Calculated properties

DFT-r2SCAN run on YbGa₂ (P6/mmm, no. 191) finished: shear modulus = 38.3 GPa, Young's modulus = 93.1 GPa, Poisson ratio = 0.22, density = 8.47 g/cm³, hydrostatic bulk modulus = 41.7 GPa, universal anisotropy index = 4.5
HSE06+SOC run on ZrGeTe (P4/nmm, no. 129), n-type carriers finished: Seebeck coefficient at 600 K (doping 1e+21 per cm³) = 3 μV/K
r2SCAN+rVV10 run on MgGa₂GeN₄(110) slab (Pmn2₁, no. 31) finished: surface ionization energy = 5.4 eV
DFT-r2SCAN run on Ag₃Zn₂Ga₄ (P3m1, no. 156) finished: unscreened plasma energy of free electrons = 7.32 eV, least unscreened plasma energy over polarisations = 6.41 eV, lowest plasmon = 11.71 eV, plasmonic quality −ε1/ε2 at 633 nm = 1.2, sunlight absorbed by an opaque piece = 17 %, daylight through a 10 nm film = 13 %
DFT-r2SCAN run on Ba₄Zr₃TiO₁₂ (I4mm, no. 107) finished: band gap's slope at 300 K (by vibrations at a fixed lattice) = -0.13 meV/K, band gap's zero point shift (by vibrations at a fixed lattice) = -432 meV, band gap's shift at 300 K (by vibrations at a fixed lattice) = -409 meV
r2SCAN+rVV10 run on Zn₃Mo₂O₉(101) [P2₁/m] on TiO₂(110) [P4₂/mnm] finished: work of separation = 0.92 J/m², shortest distance across = 1.80 Å, interface dipole = -0.05 eV
DFT-r2SCAN run on ZrNbW (Imma) finished: elastic constant (C11) = 281 GPa, elastic constant (C12) = 133 GPa, elastic constant (C13) = 149 GPa, elastic constant (C22) = 240 GPa, elastic constant (C23) = 146 GPa, elastic constant (C33) = 252 GPa
DFT-r2SCAN run on Sr₃Ir₂Ga₃ (Cmcm, no. 63) finished: states at the Fermi level = 0.62 per eV per atom